Computed values

* Si2CGe [R3m]: PBE+D3 volume of the conventional unit cell (hexagonal axes) 192.1 Å³, number of atoms in the cell 12
* CoNi8 [I4/mmm]: HISS unit cell volume (Z = 2) 206.6 Å³
* PdPtFe$_2$ [Cmmm, orthorhombic]: EAM (force field) unit cell volume 103.8 Å³, number of atoms in the cell 8, volume per atom 12.98 Å³
* Hg$_2$Mg$_2$Sr [I4/mmm, tetragonal]: MACE-MPA-0 (machine-learned potential) unit cell volume (10 atoms) 269.9 Å³
* InSbSe$_2$ [C2/m, monoclinic]: DFT (PBEsol) volume of the conventional unit cell 473.8 Å³, number of formula units Z 4, volume per atom 29.61 Å³
* Zn$_2$La$_3$Ba [P4mm, tetragonal]: AM05 unit cell volume 188.3 Å³, number of atoms in the cell 6
* Al$_2$InPN$_2$ [P3m1, trigonal]: DFT (PBEsol) cell volume V 90.05 Å³, number of formula units Z 1
* Sb$_8$Se$_3$S$_9$ [P-1, triclinic]: r²SCAN+rVV10 volume of the unit cell 1015 Å³, number of formula units Z 2
* TaYLi$_4$O$_6$ [C2, monoclinic]: DFT (r2SCAN) volume of the unit cell (24 atoms) 253.9 Å³
* Cr$_4$Na$_7$O$_8$ [P-3m1, trigonal]: DFT (r2SCAN) volume of the unit cell (19 atoms) 240.9 Å³
* monoclinic lanthanum dititanate: DFT (PBE) unit cell volume (Z = 4) 572.4 Å³, volume per atom 13.01 Å³
* ReW$_3$SiN$_3$ [P-3m1, trigonal]: DFT (r2SCAN) unit cell volume 192.3 Å³, number of formula units Z 2, volume per atom 12.02 Å³
* Zn$_8$Te$_7$S [F-43m, cubic]: r²SCAN+rVV10 cell volume 1728 Å³, number of formula units Z 4
* SiGe$_4$C$_3$ [I-42m, tetragonal]: DFT (r2SCAN) volume of the conventional unit cell 225.2 Å³, number of atoms in the cell 16
* AlSrBaGe [Amm2, orthorhombic]: DFT (PBEsol) volume of the unit cell (8 atoms) 257.0 Å³
* 2H-germanium: DFT (PBEsol) unit cell volume 91.82 Å³, number of atoms in the cell 4
* VZr$_5$Sb$_2$ [I4/mcm, tetragonal]: DFT (r2SCAN) volume of the conventional unit cell 696.0 Å³, number of formula units Z 4, volume per atom 21.75 Å³
* AlBrI$_2$ [P-1, triclinic]: rev-vdW-DF2 cell volume 312.8 Å³, number of atoms in the cell 8, volume per atom 39.10 Å³
* RbNa2CuS2 [I4/mmm]: PBEsol+D3(BJ) volume of the conventional unit cell (12 atoms) 303.7 Å³
* VRh [Pmma]: SevenNet-l3i5 (machine-learned potential) unit-cell volume 55.06 Å³, number of formula units Z 2, volume per atom 13.76 Å³
* RuPt3 [Cmmm]: BEEF-vdW volume of the unit cell 123.2 Å³, number of formula units Z 2
* Hf4Ga3 [I-43d]: DFT (r2SCAN) unit cell volume (28 atoms) 545.2 Å³
* PdMnLiSi [F-43m, cubic]: DFT (r2SCAN) cell volume V 212.2 Å³, number of formula units Z 4, volume per atom 13.26 Å³
* Cr2O3 [R-3c]: rigid-ion Morse (force field) (remark: not the ground state) unit cell volume (hexagonal axes, Z = 6) 294.5 Å³, volume per atom 9.818 Å³
* SnHf$_2$Se$_6$ [R-3, rhombohedral]: r²SCAN+D3(BJ) unit cell volume (hexagonal axes) 699.5 Å³, number of formula units Z 3
* B1 zirconium nitride: DFT (PBEsol) volume of the conventional unit cell (Z = 4) 94.48 Å³
* Mo$_3$ZrTe$_8$ [Pm, monoclinic]: rVV10 unit cell volume 326.8 Å³, number of formula units Z 1, volume per atom 27.23 Å³
* FeYB$_2$ [Pnma, orthorhombic]: DFT (r2SCAN) unit cell volume 189.3 Å³, number of formula units Z 4, volume per atom 11.83 Å³
* cubic cadmium telluride: DFT (PBE) cell volume V (Z = 4) 286.8 Å³
* Sr$_5$SSe$_4$ [Immm, orthorhombic]: DFT (PBEsol) volume of the conventional unit cell 581.8 Å³, number of formula units Z 2
* SrMg11Cu [C2/m]: DFT (r2SCAN) cell volume (Z = 2) 608.1 Å³
* Er2CuAu [Fm-3m]: DFT (PBEsol) conventional cell volume (Z = 4) 336.7 Å³